Calculated properties

Formula  Symmetry  Functional  Result
InIrH6  No. 5  r²SCAN + SOC  r2SCAN band gap with spin-orbit coupling 2.78 eV
NaSc(SO4)2  C2/m  r²SCAN  theoretical Eg^dir 4.69 eV
Pt4Y3Si4  No. 71  r²SCAN  volume-normalised absorption cross-section of a small spherical particle in water over 400–700 nm 22 μm²/μm³; volume-normalised absorption cross-section of a small spherical particle in water over 700–1350 nm 8.7 μm²/μm³
Sn3Rh2NiSc2La  No. 38  r²SCAN  principal component of the electric field gradient at the rhodium site 15.3 ×10²¹ V/m²; Rh-site field-gradient asymmetry parameter 0.15